Computed values

TiZn [P4/mmm] was studied in PBEsol+DMFT, where its linear specific heat coefficient γ equals 7.382 mJ/(mol K²).

Within PBEsol+DMFT, Al6CoGe2 [P-6] (uniaxial [11-20] strain of -1.5%) is found to have a linear specific heat coefficient γ of 6.390 mJ/(mol K²).

Within r2SCAN meta-GGA, In2NiEu [Cmcm] is found to have a formation energy relative to the convex hull of 30 meV atom⁻¹, a cohesive energy of 3.36 eV per atom, a DOS(EF) of 0.72 per eV per atom, a bare Sommerfeld coefficient of 6.76 mJ/(mol K²) and a calculated density of 8.26 g/cm^3.

Within PBEsol+DMFT, VZrS4 [P2/m] is found to have a linear specific heat coefficient γ of 24.000 mJ/(mol K²).

Al2Sr3Si4 [C2/m] was studied in r2SCAN meta-GGA, where its formation energy relative to the convex hull equals 11 meV atom⁻¹, its cohesive energy equals 3.91 eV per atom, its DOS(EF) equals 0.05 per eV per atom, its bare Sommerfeld coefficient equals 0.99 mJ/(mol K²) and its calculated density equals 3.34 g/cm^3.

Within r²SCAN+U, double perovskite CrFeLa2O6 [P21/c] is found to have a heat capacity at constant volume (50 K) of 31 J/(mol K), a heat capacity at constant volume (100 K) of 85 J/(mol K), a heat capacity at constant volume (200 K) of 163 J/(mol K), a heat capacity at constant volume (298 K) of 200 J/(mol K), a heat capacity at constant volume (600 K) of 235 J/(mol K) and a heat capacity at constant volume (1000 K) of 244 J/(mol K).

Au4Ti [I4/m] was studied in PBEsol+DMFT, where its linear specific heat coefficient γ equals 8.220 mJ/(mol K²).

Within PBEsol+DMFT, WVNbTaTe8 [Cm] (+4.5% (100) biaxial strain) is found to have a linear specific heat coefficient γ of 52.74 mJ/(mol K²).

Within PBEsol+DMFT, In6PdCa [P4/mmm] is found to have a linear specific heat coefficient γ of 6.184 mJ/(mol K²).

Mg2SiGeAs4 [I-4] was studied in DFT (PBEsol), where its directionally averaged linear coefficient of thermal expansion (CTE) at 300 K equals 3.137 ppm/K, its Grüneisen constant γ at 300 K equals 0.354, its molar heat capacity at constant pressure and 300 K equals 181.52 J/(mol K) and its S_298.15 equals 252.32 J/(mol K).

TiFe3Si2 [P-3m1] was studied in DFT (PBEsol), where its directionally averaged linear coefficient of thermal expansion (CTE) at 300 K equals 7.355 ppm/K, its Grüneisen constant γ at 300 K equals 1.747 and its molar heat capacity at constant pressure and 300 K equals 127.20 J/(mol K).

Within r²SCAN+rVV10, CrZr3Te8 [R-3m] is found to have a formation energy relative to the convex hull of 43 meV atom⁻¹, a cohesive energy of 4.33 eV per atom, a DOS(EF) of 0.26 per eV per atom, a bare Sommerfeld coefficient of 7.2 mJ/(mol K²), a calculated density of 6.06 g/cm^3 and a spin-orbit-corrected formation energy per atom of -0.852 eV per atom.